Calculated properties

PBEsol+DMFT gives Pd2Ni3 (R-3m) an electronic heat capacity coefficient γ of 112.25 mJ/(mol K²).
PBEsol+DMFT predicts that orthorhombic W3VCN (Imm2) has an electronic heat capacity coefficient γ of 5.376 mJ/(mol K²).
PBEsol+DMFT gives VPt3 (Pm-3m) (+1% uniaxial strain along [111]) an electronic heat capacity coefficient γ of 42.76 mJ/(mol K²).
DFT-r2SCAN gives monoclinic VNi4Zn intermetallic (C2/m) an energy above hull of 91 meV/atom, a cohesive energy of 4.27 eV/atom, a states at Fermi level of 0.80 per eV per atom, an unenhanced Sommerfeld coefficient of 11.28 mJ/(mol K²) and a density of 8.71 g/cm³.
DFT-r2SCAN predicts that monoclinic Pd5ZnAl6 intermetallic (P2/m) has an energy above hull of 55 meV/atom, a cohesive energy of 4.37 eV/atom, a states at Fermi level of 0.25 per eV per atom, an unenhanced Sommerfeld coefficient of 7.1 mJ/(mol K²) and a density of 7.37 g/cm³.
PBEsol+DMFT predicts that tetragonal Ti4MoCu3 intermetallic (P4/mmm) has an electronic heat capacity coefficient γ of 47.440 mJ/(mol K²).
DFT-r2SCAN predicts that orthorhombic SrLaAu10 intermetallic (Pmmm) has an energy above hull of 34 meV/atom, a cohesive energy of 3.82 eV/atom, a states at Fermi level of 0.44 per eV per atom, an unenhanced Sommerfeld coefficient of 12.4 mJ/(mol K²), a density of 14.35 g/cm³ and a formation energy with spin-orbit coupling of -0.501 eV/atom.
DFT-r2SCAN predicts that B20 RuGe has a vibrational entropy (50 K) of 3.8 J/(mol K), a vibrational entropy (100 K) of 16.4 J/(mol K), a vibrational entropy (200 K) of 41.2 J/(mol K), a vibrational entropy (298 K) of 58.8 J/(mol K), a vibrational entropy (600 K) of 92.4 J/(mol K) and a vibrational entropy (1000 K) of 117.4 J/(mol K).